Computed values

bismuth tellurium bromide (P6<sub>3</sub>mc) was studied in r2SCAN+rVV10, where its hole effective mass in the ab plane equals 1.0 m_0 and its c-axis hole mass m<sub>h</sub>,c equals 0.64 m_0. Within r2SCAN meta-GGA, Zn<sub>2</sub>Al (P-3m1) is found to have a principal EFG component V<sub>zz</sub> at the Zn site of -1.70 ×10²¹ V/m², a quadrupole asymmetry parameter for zinc of 0.00, a Zn quadrupolar coupling magnitude of 5.03 MHz, a highest nuclear quadrupole resonance frequency of zinc of 1.51 MHz, a principal EFG component V<sub>zz</sub> at the Al site of 0.40 ×10²¹ V/m² and a quadrupole asymmetry parameter for aluminum of 0.00. Within r2SCAN and r2SCAN+rVV10, K<sub>2</sub>CuAs (Cmcm) is found to have an ε<sub>s</sub> of 10.1. Within r2SCAN meta-GGA, SrAu<sub>2</sub>SnS<sub>4</sub> (100) (I222) (12.9 Å thick layer) is found to have a surface electron affinity χ of 4.01 eV. a-ZTO (Sn:Zn = 69:31) was studied in r2SCAN meta-GGA (remark: a learned potential made the glass), where its ε(0) equals 14.436. Within CAM-B3LYP+SOC, CsLuTe<sub>2</sub> (P6<sub>3</sub>/mmc) is found to have a lowest ω<sub>opt</sub>(Γ) (< 0 if imaginary) of 24.02 cm⁻¹. Within HSE06 hybrid DFT, CdIn2SnAs4 (I-4) is found to have a calculated minimum vertical gap between the valence and conduction bands of 0.26 eV. Within r2SCAN meta-GGA, YPd<sub>2</sub>Au<sub>3</sub> (Imm2) is found to have a N(E<sub>F</sub>) with SOC of 0.22 per eV per atom.